Simulation summary

amorphous Hf68Si32 oxide was studied in r2SCAN+rVV10 (remark: a learned potential made the glass; this method failed its lab check; its conductivities tend to be low), where its AF thermal conductivity at room temperature equals 0.687 W m⁻¹ K⁻¹ and its thermal diffusivity α at room temperature equals 0.301 mm²/s. amorphous In11Sn7S82 was studied in r2SCAN+rVV10 (remark: a learned potential made the glass; this method failed its lab check; its conductivities tend to be low), where its AF thermal conductivity at room temperature equals 0.194 W m⁻¹ K⁻¹ and its thermal diffusivity α at room temperature equals 0.134 mm²/s. amorphous Si:H (27 at.% H, ρ = 2.068 g/cm³) was studied in r2SCAN+rVV10 (remark: a learned potential made the glass; this method failed its lab check; its conductivities tend to be low), where its AF thermal conductivity at room temperature equals 0.552 W m⁻¹ K⁻¹ and its thermal diffusivity α at room temperature equals 0.324 mm²/s. Within r2SCAN+rVV10, amorphous Hf-Mg-O-N (cation ratio Hf:Mg = 67:33, N/(N+O) = 0.13) (remark: a learned potential made the glass; this method failed its lab check; its conductivities tend to be low) is found to have an AF thermal conductivity at room temperature of 0.821 W m⁻¹ K⁻¹ and a thermal diffusivity α at room temperature of 0.319 mm²/s.